Calculations on Sc6CN2S3 [C2/m] with DFT (r2SCAN) yield a mean Sc Bader volume of 9.7 Å³, a mean C Bader volume of 17.6 Å³, a mean N Bader volume of 15.7 Å³ and a mean S Bader volume of 22.6 Å³.
With DFT (r2SCAN), we obtain for TiNb2Sn [P42/mmc] a mean Ti Bader volume of 13.0 Å³, a mean Nb Bader volume of 18.4 Å³ and a mean Sn Bader volume of 24.1 Å³.
With DFT (r2SCAN), we obtain for Zr2NbZn [P4/mmm] a mean Zr Bader volume of 17.3 Å³, a mean Nb Bader volume of 22.5 Å³ and a mean Zn Bader volume of 20.5 Å³.
Calculations on SrY2Sn2 [P4/mbm] with DFT (r2SCAN) yield a mean Y Bader volume of 23.8 Å³, a mean Sr Bader volume of 21.3 Å³ and a mean Sn Bader volume of 42.3 Å³.
Calculations on yttrium scandium sulfide (YSc₂S₄) [No. 63] with DFT (r2SCAN) yield a mean Y Bader volume of 14.7 Å³, a mean Sc Bader volume of 10.4 Å³ and a mean S Bader volume of 26.6 Å³.
With DFT (r2SCAN), we obtain for pyrite-type PdSe₂ a mean Pd Bader volume of 17.2 Å³ and a mean Se Bader volume of 21.7 Å³.
With DFT (r2SCAN), we obtain for francium palladium fluoride (Fr₃PdF₇) [No. 127] a mean Fr Bader volume of 38.8 Å³, a mean Pd Bader volume of 10.3 Å³ and a mean F Bader volume of 15.7 Å³.
Calculations on KAl3(SO4)2(OH)6 [R-3m] with DFT (r2SCAN) yield a mean K Bader volume of 16.9 Å³, a mean Al Bader volume of 3.2 Å³, a mean H Bader volume of 1.9 Å³, a mean S Bader volume of 3.4 Å³ and a mean O Bader volume of 14.2 Å³.
With r2SCAN+rVV10, we obtain for C₈H₅Br₂NO₄ [No. 14] a mean C Bader volume of 9.0 Å³, a mean H Bader volume of 6.1 Å³, a mean O Bader volume of 15.5 Å³, a mean N Bader volume of 6.8 Å³ and a mean Br Bader volume of 33.5 Å³.
Calculations on intermetallic V₆IrGa [No. 38] with DFT (r2SCAN) yield a mean V Bader volume of 11.5 Å³, a mean Ir Bader volume of 22.3 Å³ and a mean Ga Bader volume of 15.8 Å³.
Calculations on MnO₆Sb₂ [No. 150] with r2SCAN+U yield a mean Mn Bader volume of 10.1 Å³, a mean Sb Bader volume of 9.0 Å³ and a mean O Bader volume of 13.1 Å³.
With r2SCAN+rVV10, we obtain for ClH₂Pu [No. 166] a mean Pu Bader volume of 18.8 Å³, a mean H Bader volume of 7.0 Å³ and a mean Cl Bader volume of 28.5 Å³.